formula; method; remark; result
Al0.6Si0.26Hf0.14O1.7 glass; r²SCAN with HSE06's shift; a learned potential made the glass; "theoretical optical band gap (Tauc) 6.185 eV; n(633 nm) 1.704"
amorphous Si56Ca32Y12 oxide; r²SCAN with HSE06's shift; a learned potential made the glass; "theoretical optical band gap (Tauc) 6.42 eV; n(633 nm) 1.658"
Si0.95Al0.05O1.975 glass; r²SCAN with HSE06's shift; a learned potential made the glass; "theoretical optical band gap (Tauc) 7.573 eV; n(633 nm) 1.469"
Bi0.4Ti0.39Pb0.21O1.59 glass; r²SCAN with HSE06's shift; a learned potential made the glass; theoretical optical band gap (Tauc) 3.56 eV
Ta0.78Y0.22O2.28 glass; r²SCAN with HSE06's shift; a learned potential made the glass; "theoretical optical band gap (Tauc) 4.71 eV; n(633 nm) 2.138"
Ge0.27As0.39Se0.34 glass; r²SCAN with HSE06's shift; "a learned potential made the glass; this method failed a lab check: Tauc gap, between like materials"; theoretical optical band gap (Tauc) 1.091 eV
Sn0.75Mg0.16Zn0.09O1.75 glass; r²SCAN with HSE06's shift; a learned potential made the glass; "theoretical optical band gap (Tauc) 2.385 eV; n(633 nm) 2.027"
amorphous Sb50As11Se39; r²SCAN with HSE06's shift; "a learned potential made the glass; this method failed a lab check: Tauc gap, between like materials"; theoretical optical band gap (Tauc) 0.652 eV